Simulation summary

With r²SCAN, we obtain for the (112) surface plane of manganese boride (Mn5B3) (#140) a surface energy per unit area of 2.76 J m-2.

With r²SCAN, we obtain for terbium nickel arsenide (TbNi4As2) (#136) a Tb 5d orbital occupancy per atom of 2.5, a Ni 3d orbital occupancy per atom of 8.9, a barycentre of the filled part of the Ni 3d band referenced to the Fermi energy of -1.95 eV, an As 4s orbital occupancy per atom of 1.5, a barycentre of the filled part of the As 4s band referenced to the Fermi energy of -12.46 eV and an As 4p orbital occupancy per atom of 3.8.

With r2SCAN+U, we obtain for strontium lanthanum copper oxide (SrLa2Cu2O6) (#139) a Bader partial charge averaged over Sr sites of 1.58 e, a Bader partial charge averaged over La sites of 2.11 e, a Bader partial charge averaged over Cu sites of 1.08 e and a Bader partial charge averaged over O sites of -1.33 e.

Calculations on amorphous Si44Al33Ca23 oxynitride with 50% N with r2SCAN+rVV10 (remark: a learned potential made the glass) yield a glass-limit thermal conductivity at 300 K from Cahill's formula of 1.3 W m-1 K-1, a Cahill-Pohl minimum thermal conductivity at high temperature of 1.7 W m-1 K-1, a longitudinal sound speed c_L of 7.73 km s⁻¹ and a transverse sound velocity of 4.46 km s⁻¹.

With r2SCAN+U, at the ground state's structure, we obtain for LiSr4B3N6 (Im-3m) an estimated depth of the Ce³⁺ 5d level below the conduction band edge of 0.05 eV.

With r²SCAN, we obtain for ruthenium phosphide (Ru2P) (#62) a σ_abs/V for a small spherical nanoparticle in water at λ = 400–700 nm of 12 μm²/μm³ and a σ_abs/V for a small spherical nanoparticle in water at λ = 700–1350 nm of 3.5 μm²/μm³.

Calculations on Bi14O16(SeO4)5 (#5) with r²SCAN (remark: signs depend on the cell's orientation) yield a piezoelectric charge coefficient d14 of 1.9 pC/N, a piezoelectric charge coefficient d16 of 7.7 pC/N, a piezoelectric charge coefficient d21 of -2.5 pC/N, a piezoelectric charge coefficient d22 of 8.0 pC/N, a piezoelectric charge coefficient d23 of -3.3 pC/N and a piezoelectric charge coefficient d25 of 6.0 pC/N.

With r²SCAN, we obtain for samarium cobalt germanide (Sm2CoGe2) (#12) a net non-4f magnetic moment of 0.00 μB per formula unit.

With r²SCAN, we obtain for intermetallic Ca2Zn3Ga5 (#115) a ρλ product along the least favorable axis of 24.6 ×10⁻¹⁶ Ω m².

Calculations on molybdenum germanide (Mo2Ge) (#162) with HISS yield an atomic volume of 18.1 Å³/atom.

With r²SCAN, we obtain for TaZrC2 (R3m) a phonon-limited in-plane resistivity ρ_ab at 300 K of 54.30 μΩ·cm, an e-ph resistivity at 300 K (I ∥ c) of 93.13 μΩ·cm, a λ of 0.974 and a conduction-electron mean free path at 300 K of 2.132 nm.

Calculations on Ca2AgAu3Sn4 (P-4m2) with r²SCAN yield a mean Bader atomic volume of calcium of 15.9 Å^3, a mean Bader atomic volume of silver of 22.4 Å^3, a mean Bader atomic volume of gold of 29.2 Å^3 and a mean Bader atomic volume of tin of 25.0 Å^3.

Calculations on Ca2MnAsO6 (#11) with r2SCAN+U yield a largest sphere-integrated spin magnetisation of 3.25 Bohr magnetons and a relative energy of the lowest-lying non-altermagnetic spin structure (lowest altermagnet taken as zero) of -5.0 meV per magnetic atom.

With r²SCAN, we obtain for intermetallic Mn2Ni4GaAl (#123) a σ_abs/V for a small spherical nanoparticle in water at λ = 400–700 nm of 21 μm²/μm³ and a σ_abs/V for a small spherical nanoparticle in water at λ = 700–1350 nm of 7.9 μm²/μm³.

With r2SCAN+rVV10, we obtain for C2H7BF4N4O (P21/c) an O 2p orbital occupancy per atom of 4.7, a VBM-referenced center of mass of the occupied O 2p partial DOS of -2.27 eV, a N 2p orbital occupancy per atom of 4.1, a VBM-referenced center of mass of the occupied N 2p partial DOS of -4.87 eV, a F 2p orbital occupancy per atom of 5.6 and a VBM-referenced center of mass of the occupied F 2p partial DOS of -3.86 eV.

Calculations on NbMoW4CN5 (#6) with r²SCAN yield an enthalpy of formation of -0.44 eV atom⁻¹.

Calculations on titanium iron germanide (TiFe6Ge6) (#191) with r²SCAN yield an interband imaginary permittivity ε″ at 3 eV of 18 and an interband imaginary permittivity ε″ at 5 eV of 13.

With r²SCAN, we obtain for magnesium beryllium sulfide (MgBe2S3) (#9) a hole effective mass m_h* normal to the (001) plane of 0.45 m0, a hole eff. mass (a direction) of 1.9 m0 and a m*_h,b of 2.4 m0.

With GGA-PBEsol, we obtain for tantalum niobium vanadium nitride (TaNb2VN4) (#25) (biaxially strained by +1% in the (001) plane) an atomic volume of 10.3 Å³/atom.

With r2SCAN + SOC, we obtain for Cu2InAlSe2S2 (#1) (remark: The undoped crystal's own electrons and holes change the coefficient by 10 μV/K or more up to 10¹⁸ per cm³ at 900 K, and the second set's often at heavier doping and lower temperature too. Those values hang on the gap, and on giving electrons and holes the same relaxation time. r2SCAN usually makes a gap too narrow. HSE06 gives these bands a gap of 1.71 eV) a largest principal value of the undoped σ/τ tensor at 600 K of 0.00089 ×10¹⁸ per Ω m s, a largest principal value of the undoped σ/τ tensor at 900 K of 0.033 ×10¹⁸ per Ω m s, a second-largest principal value of intrinsic σ/τ at 600 K of 0.00082 ×10¹⁸ per Ω m s, a second-largest principal value of intrinsic σ/τ at 900 K of 0.031 ×10¹⁸ per Ω m s, an undoped electrical conductivity normalised by relaxation time τ (third principal axis, 600 K) of 0.00071 ×10¹⁸ per Ω m s and an undoped electrical conductivity normalised by relaxation time τ (third principal axis, 900 K) of 0.027 ×10¹⁸ per Ω m s.

Calculations on intermetallic ZrNb7 (#166) with r²SCAN (remark: metallic, and in good metals electrons carry most of the heat) yield a Pugh ratio (K/G) of 8.24, a longitudinal speed of sound of 4.71 km s⁻¹, a S-wave velocity V_S of 1.52 km s⁻¹, an average elastic wave velocity v_m of 1.73 km s⁻¹, a Debye temperature (Θ_D) of 195 K and a κ_ph,min of 0.61 W m-1 K-1.

Calculations on PbSnS3 (Pnma) with r2SCAN+rVV10 shifted to the HSE06 gap yield a refractive index in the long-wavelength limit of 2.96, an ε_∞ of 8.76, a n at 589 nm of 3.31, a Δn(λ → ∞) of 0.042, a Δn at 589 nm of 0.031 and a threshold energy for direct absorption of 1 per micrometer of 1.82 eV.

Calculations on Si on Al's site in GaAl2P3 (Cc) (site 4a at 0.5 0.08 0.5, in the growth that favours it most) with r2SCAN with HSE06 band edges yield a defect formation energy ΔH_D,q (q = +1, E_F = E_V) of -1.19 eV, a defect formation energy ΔH_D,q (q = 0, E_F = E_V) of 1.06 eV and a defect formation energy ΔH_D,q (q = -1, E_F = E_V) of 3.86 eV.

Calculations on a F-43m ZnSe(110)/Pca21 Bi2MoO6(100) stack with r2SCAN+rVV10 with HSE06 band edges yield a ΔE_v (ZnSe relative to Bi2MoO6) of 2.36 eV and a ΔE_c (ZnSe relative to Bi2MoO6) of 1.66 eV.